At the DFT (PBE) level, trigonal CsSn2 in #164 shows a unit cell volume of 130.1 Å³ and a number of formula units Z of 1.
At the r2SCAN meta-GGA level, tetragonal Al3Cr in #139 (remark: not the ground state; doubtful) shows a unit cell volume of 235.4 Å³ and a number of formula units Z of 4.
According to r2SCAN meta-GGA, rhombohedral La2NS in #166 has a unit cell volume (hexagonal axes) of 262.2 Å³ and a number of formula units Z of 3.
At the rSCAN level, YCu in Pm-3m shows a unit cell volume of 41.45 Å³ and a number of atoms in the cell of 2.
At the r2SCAN meta-GGA level, trigonal AlIn2N2P in #156 shows a unit cell volume (6 atoms) of 99.66 Å³.
At the r²SCAN+rVV10 level, monoclinic As3Au5Fe2 in #6 shows a unit cell volume of 492.0 Å³ and a number of atoms in the cell of 30.
According to r2SCAN meta-GGA, tetragonal Fe3Rh2 in #139 has a unit cell volume of 131.0 Å³ and a number of atoms in the cell of 10.
According to MACE-MPA-0+D3(BJ) (machine-learned potential), rhombohedral LiNbO6RbTa in #160 has a unit cell volume (hexagonal axes) of 394.1 Å³, a number of formula units Z of 3 and a volume per atom of 13.14 Å³.
According to SevenNet-l3i5 (machine-learned potential), orthorhombic CNNbW in #25 has a unit cell volume (8 atoms) of 87.07 Å³.
At the r²SCAN+SOC level, trigonal BaGeSiSrZn2 in #156 shows a unit cell volume of 153.9 Å³, a number of atoms in the cell of 6 and a volume per atom of 25.65 Å³.
According to HISS, Heusler HfInPd2 has a unit cell volume (Z = 4) of 279.9 Å³.
At the r2SCAN meta-GGA level, tetragonal Ca2OTe in #129 shows a unit cell volume (8 atoms) of 183.4 Å³.
According to DFT (PBEsol), tetragonal HfO8Zr3 in #111 has a unit cell volume (12 atoms) of 132.3 Å³.
According to r2SCAN meta-GGA, monoclinic La3NOS2 in #12 has a unit cell volume (Z = 4) of 647.3 Å³ and a volume per atom of 23.12 Å³.
At the MACE-MPA-0 (machine-learned potential) level, tetragonal La2O2Si in #139 shows a unit cell volume (10 atoms) of 213.0 Å³.
According to DFT (PBE), tetragonal rubidium niobate in #99 has a unit cell volume of 84.97 Å³ and a number of formula units Z of 1.
At the r2SCAN meta-GGA level, Mg3Hg5S8 in R3m shows a unit cell volume (hexagonal axes) of 1188 Å³ and a number of atoms in the cell of 48.
According to DFT (PBEsol), tetragonal CCrHf4N4 in #107 has a unit cell volume (Z = 2) of 222.4 Å³.
According to GFN1-xTB (tight binding), Co3IrSi4 in R3 has a unit cell volume (hexagonal axes) of 296.9 Å³ and a number of atoms in the cell of 24.
At the DFT-LDA level, InBi in Immm shows a unit cell volume of 113.4 Å³, a number of formula units Z of 2 and a volume per atom of 28.35 Å³.
At the DFT (PBE) level, tetragonal Co4Sb6Sm in #121 shows a unit cell volume (22 atoms) of 447.9 Å³.
According to r²SCAN+rVV10, monoclinic As12GdSb11Te36 in #8 has a unit cell volume of 3792 Å³ and a number of atoms in the cell of 120.
According to BEEF-vdW, Heusler Pd2SnY has a unit cell volume of 319.4 Å³ and a number of formula units Z of 4.
According to r2SCAN meta-GGA, Os4B5 in P63/mmc has a unit cell volume of 355.7 Å³ and a number of formula units Z of 4.